Simulation summary

formula	space group	functional	result
ZnAu2O4	I41/amd, tetragonal	DFT-r2SCAN	abs(CQ) for O 9.99 MHz; O NQR frequency ν_NQR (highest line) 2.99 MHz
MgGeF6 (magnesium hexafluorogermanate)	R-3, rhombohedral	DFT-r2SCAN	abs(CQ) for Ge 1.44 MHz; Ge NQR frequency ν_NQR (highest line) 0.241 MHz; principal component of the electric field gradient at the fluorine site 15.2 ×10²¹ V/m²; asymmetry parameter of the electric field gradient at F 0.11